With r²SCAN, we obtain for tetragonal Be4Co5Si (No. 83) a bulk modulus of 227 GPa.

Calculations on hexagonal SnAuMg (No. 186) with GGA-PBEsol yield a bulk modulus of 66 GPa.